Simulation summary

1. AuCu₂Hg in I-4m2: DFT (PBEsol) volume 15.0 Å³/atom
2. Ti₄MoTe₄ in I4/m: r2SCAN meta-GGA quadrupole coupling size (Mo) 8.89 MHz, highest NQR line (Mo) 2.67 MHz, field gradient Vzz (Te) 13.4 ×10²¹ V/m², field gradient's asymmetry (Te) 0.80
3. KMnThSe4 in P21/m: r²SCAN+rVV10 quadrupole coupling size (Mn) 44.5 MHz, highest NQR line (Mn) 12.0 MHz, field gradient Vzz (Th) 19.8 ×10²¹ V/m², field gradient's asymmetry (Th) 0.46, quadrupole coupling size (Th) 1489 MHz, highest NQR line (Th) 430 MHz
4. BaBi₂Al₂O₇ in R32: r2SCAN meta-GGA static dielectric constant 11.5
5. BiSbO₃ in Pnma: r²SCAN+rVV10 computed band gap 2.81 eV
6. Ca₂BN₂Cl in Pnma, at 300 K: r2SCAN meta-GGA frequency below which heat is carried (50%) 78 cm-1, frequency below which heat is carried (90%) 194 cm-1
7. TbScGe₂O₇ in C2: r2SCAN meta-GGA (remark: 4f levels left out) energy above hull 5 meV/atom, density 5.30 g/cm³
8. Ba2ZnO3 in C2/c, O vacancy, site 4e at 0 0.0 0.25: r²SCAN with HSE06 band edges (remark: further charges may be stable) zero phonon line (electron capture at charge +2) 2.22 eV, relaxation energy (electron capture at charge +2) 1.01 eV, mean phonon energy (electron capture at charge +2) 40 meV, lower bound on the Huang Rhys factor (electron capture at charge +2) 25.2, classical barrier to nonradiative capture (electron capture at charge +2) 0.36 eV, emission peak if radiative (electron capture at charge +2) 1.21 eV
9. calcium pyroborate in P2₁/c: r2SCAN meta-GGA bulk modulus 92 GPa
10. junction between Zn₀.₈₁₂₅Mg₀.₁₈₇₅Se₀.₄₃₇₅Te₀.₅₆₂₅ and CdSe₀.₅₆₂₅S₀.₄₃₇₅ on InP(001): HSE06 with spin–orbit coupling electron barrier from the first layer into the second -1.03 eV, hole barrier from the first layer into the second 0.657 eV, computed first layer's gap 1.97 eV, computed second layer's gap 1.60 eV
11. ScZr2Ga6 in P6/mmm: r2SCAN meta-GGA bulk modulus 106 GPa
12. ScInGe in Cmcm: r2SCAN meta-GGA computed band gap 0.00 eV
13. Lu₄Sc₂C₃S₃ in C2/c: HSE06 hybrid DFT computed least direct gap 1.09 eV, computed band gap with spin-orbit coupling 0.45 eV, computed least direct gap with spin-orbit coupling 1.08 eV
14. BaAgAs₂ in Cmcm: r²SCAN+rVV10 reflectance (450 nm) 34 %, reflectance (550 nm) 34 %, reflectance (633 nm) 42 %, reflectance (650 nm) 45 %
15. Ba₂YMoO₆ in Fm-3m: r2SCAN meta-GGA computed band gap 0.00 eV
16. La2Ni4ZnAs3 in P-4m2: r2SCAN meta-GGA mean interband ε2 from 800 to 2500 nm 26